Calculated properties

* Cr$_{2}$MnSrO$_{8}$ in P$\bar{3}$m1: r2SCAN + SOC MAE density -0.076 MJ/m³, magnetocrystalline anisotropy (MCA) -0.085 meV per magnetic atom, spin-only saturation magnetization μ₀M_s 0.33 T